DFT results

Q: What does r2SCAN+rVV10 give for ZnMoN2 in P63/mmc, No. 194?
A: The unit cell volume is 77.61 Å³ and the number of formula units Z is 2.